Calculated properties

Calculations on CrPSeS₃ (C2/m) with r2SCAN+rVV10 yield an effective electron mass in the b direction of 0.65 m_e, an electron m* (∥ a) of 1.0 m_e and an effective electron mass along c* of 16 m_e.

Calculations on a film of cubic Ag(110) on orthorhombic YScO₃(001) with r2SCAN+rVV10 (remark: this method failed a lab check: work of separation) yield a W_sep of 1.02 J/m^2.

With WC, we obtain for Pb₂GeF₈ (C2/m) (remark: doubtful: it includes the strain energy of another functional's geometry) a formation enthalpy of -2.53 eV atom⁻¹.

Calculations on the junction between CdMgSe (Cd content 87.5%) and InAs on a (110) InAs substrate with HSE06+SOC (remark: this method failed a lab check: barrier for electrons) yield a CBM of the second layer relative to the first layer of -0.428 eV.

Calculations on the junction between InGaP (In content 31.25%) and GaAs on a (001) GaP₀.₆₈₇₅Sb₀.₃₁₂₅ substrate with HSE06+SOC yield a CBM of the second layer relative to the first layer of -0.260 eV, a VBM of the first layer relative to the second layer of -0.403 eV, a calculated band gap E_g of the first layer of 1.972 eV and a calculated band gap E_g of the second layer of 1.309 eV.

Calculations on RbSrMgBr₅ (C2/c) with r2SCAN+rVV10 yield an energy above hull (E_hull) of 76 meV/atom, a cohesive energy E_c of 3.49 eV atom⁻¹ and a crystal density of 3.32 g/cc.

With r2SCAN, we obtain for RbGdO₂ (R3̄m) a largest local spin moment inside an integration sphere of 6.87 Bohr magnetons.

With PBE+U, we obtain for LiMn₃Zn₂O₈ (C2/c) a mean atomic volume of 10.5 Å^3/atom.

Calculations on Nb₅Rh₆Au (Immm) with r2SCAN yield a distance between the nearest niobium and rhodium atoms of 2.70 Å, a Nb–Nb nearest-neighbor distance of 2.76 Å and a distance between the nearest rhodium and gold atoms of 2.76 Å.

Calculations on the (001) surface of Sc₄GeSe₃ (I4/mmm) with r2SCAN yield a surface energy per unit area of 0.65 J/m^2.

Calculations on ordered Mg₀.₇₅Hg₀.₂₅S (Cmmm) with HSE06 yield a calculated minimum direct band gap of 1.050 eV.

Calculations on Sc₃FeC₄ (Immm) with r2SCAN yield a Fermi-level DOS projected onto Sc 3d orbitals (per eV per Sc atom) of 0.35, a Fermi-level DOS projected onto Fe 3d orbitals (per eV per Fe atom) of 1.50 and a Fermi-level DOS projected onto C 2p orbitals (per eV per C atom) of 0.13.

Calculations on HfCuIn₂ (P4/mmm) with r2SCAN yield an imaginary dielectric function ε_2 (interband only) at 0.5 eV of 18, an imaginary dielectric function ε_2 (interband only) at 0.75 eV of 19, an imaginary dielectric function ε_2 (interband only) at 1 eV of 20, an imaginary dielectric function ε_2 (interband only) at 1.25 eV of 18, an imaginary dielectric function ε_2 (interband only) at 1.5 eV of 16 and an imaginary dielectric function ε_2 (interband only) at 2 eV of 24.

Calculations on Zr₂FePdBi₂ (I4̄2d) with r2SCAN yield a Zr RMS displacement per axis at 0 K of 0.036 Å, a Fe RMS displacement per axis at 0 K of 0.040 Å, a Pd RMS displacement per axis at 0 K of 0.035 Å and a Bi RMS displacement per axis at 0 K of 0.030 Å.

Calculations on neutral Vac_As (site 2 of 2) in Rb₂As₃ (Fmmm) (calculated in a cell of 30 atoms) with WC yield a total magnetic moment per cell of 0.993 Bohr magnetons and a largest single-site spin moment (m_max) of 0.261 Bohr magnetons.

Calculations on the Mössbauer signal from 193Ir nuclei in V₄Ir₂CN (P3̄m1) with r2SCAN yield a δ_IS (Ir, rel. to Ir metal) of 0.57 mm/s.